Computed values

TiO2 in I4_1/amd
functional: AM05
unit-cell volume: 290.8 Å³
number of atoms in the cell: 12
volume per atom: 24.24 Å³

HgPdF6 in R-3
functional: r2SCAN
unit-cell volume (hexagonal axes, Z = 3): 332.9 Å³

BaLaAl2Ge2 in P-3m1
functional: PBEsol
unit-cell volume: 150.0 Å³
number of formula units Z: 1

TiPtSi in Pnma
functional: PET-MAD-S 1.6 (machine-learned potential)
unit-cell volume (12 atoms): 177.6 Å³

CsKS2 in P-62m
functional: PET-OMAD-S (machine-learned potential)
unit-cell volume (12 atoms): 410.0 Å³

SrYSi4N7 in P63mc
functional: r2SCAN
unit-cell volume: 307.6 Å³
number of atoms in the cell: 26

w-AlN
functional: PET-OMat-S+D3(BJ) (machine-learned potential)
unit-cell volume: 41.61 Å³
number of formula units Z: 2
volume per atom: 10.40 Å³

GeW2S6 in Pm
functional: r2SCAN+rVV10
unit-cell volume (54 atoms): 1078 Å³

LaCoIrGe2 in I-4m2
functional: HISS
unit-cell volume (Z = 2): 176.3 Å³
volume per atom: 17.63 Å³

Zn3Sb2 in C2/m
functional: LDA
unit-cell volume: 463.8 Å³
number of formula units Z: 4

Lu4Pt7Al6 in Im-3m
functional: PBE
unit-cell volume (Z = 2): 599.4 Å³

BAl2N3 in Cmc2_1
functional: PBEsol
unit-cell volume (24 atoms): 209.6 Å³

Cr3Si in Pm-3n
functional: r2SCAN
unit-cell volume (8 atoms): 89.45 Å³
volume per atom: 11.18 Å³

Zr10AlPb6Sn in P-31m
functional: vdW-DF-cx
unit-cell volume: 402.5 Å³
number of atoms in the cell: 18

Sr2Ta2O7 in C2/m
functional: r2SCAN
unit-cell volume (Z = 2): 392.1 Å³
volume per atom: 17.82 Å³

TiTaC2 in R-3m
functional: PBEsol
unit-cell volume (hexagonal axes, Z = 3): 125.5 Å³
volume per atom: 10.46 Å³

MgRuO4 in P2/c
functional: PBEsol
unit-cell volume (Z = 2): 127.6 Å³
volume per atom: 10.63 Å³

Rb2PoO3 in P-3
functional: r2SCAN
unit-cell volume (Z = 2): 275.3 Å³

V6CoRh in Pm-3
functional: r2SCAN
unit-cell volume: 102.9 Å³
number of formula units Z: 1

Nb3Te in Pm-3n
functional: r2SCAN
unit-cell volume: 146.3 Å³
number of atoms in the cell: 8

sodalite-type Ca4Al6WO16 in I-43m
functional: SCAN
unit-cell volume (54 atoms): 815.4 Å³

Mo2Sn3Pb in Fmm2
functional: HSE06
unit-cell volume: 501.5 Å³
number of formula units Z: 4
volume per atom: 20.90 Å³

CrFe11Si4 in R-3m
functional: r2SCAN
unit-cell volume (hexagonal axes, Z = 3): 532.8 Å³
volume per atom: 11.10 Å³

Sc2SiCl2 in R-3m
functional: r2SCAN+D4
unit-cell volume (hexagonal axes): 333.2 Å³
number of atoms in the cell: 15
volume per atom: 22.21 Å³